First-principles data

r²SCAN+D3(BJ) gives NaCl-type HgS a density ρ of 9.310 g/cm3, an average nearest-neighbor distance of 2.748 Å, an a-axis lattice constant of 5.496 Å and a smallest separation between any mercury atom and another atom of 2.748 Å. As measured, HgS (cinnabar, P3121) has a density of 8.12 g/cm³ (293 K).
r2SCAN meta-GGA gives ZnSiAs2 (Ama2) a density ρ of 4.669 g/cm3, an average nearest-neighbor distance of 2.360 Å, an a-axis lattice constant of 7.924 Å, a b-axis lattice constant of 7.911 Å, a lattice constant c of 11.04 Å and a mean separation ⟨d⟩ between silicon and its 4 closest neighbors of 2.402 Å. In experiments on ZnSiAs2 (chalcopyrite, I-42d), the density is 4.7 g/cm³.
r2SCAN meta-GGA gives Bi8In4CrNb3O28 (P1) a density ρ of 7.66 g/cm3, a signed distance to the hull of all other phases (positive above) of 35 meV per atom and a cohesive energy per atom of 4.83 eV/atom.
r²SCAN+U predicts that Ta₁₀FeBa₄O₃₀ (Imm2) has a density ρ of 7.93 g/cm3.
r2SCAN meta-GGA gives CaBa₂Ge₂ (Pnma) a density ρ of 4.58 g/cm3 and a cohesive energy per atom of 3.47 eV/atom.
r²SCAN+rVV10 predicts that melt-quenched amorphous ZrHfAlOxNy (Zr:Hf:Al = 50:35:15, O:N = 84:16) (remark: a learned potential made the glass) has a density ρ of 6.801 g/cm3, a Young modulus of 157.288 GPa, a mean cationic coordination number ⟨CN⟩ of 6.037, an average bond length d_avg of 2.102 Å and an energy of formation from the elements of -3.270 eV/atom.
r2SCAN meta-GGA predicts that AlLi₂ (C2/m) has a density ρ of 1.332 g/cm3, an average nearest-neighbor distance of 2.743 Å, an a-axis lattice constant of 10.66 Å, a b-axis lattice constant of 2.869 Å, a lattice constant c of 6.874 Å and a conventional unit-cell parameter β of 104.1 degrees.
r2SCAN meta-GGA predicts that Ba2HfOS3 (Cmcm) has a density ρ of 5.47 g/cm3, a signed distance to the hull of all other phases (positive above) of 0 meV per atom and a cohesive energy per atom of 5.80 eV/atom.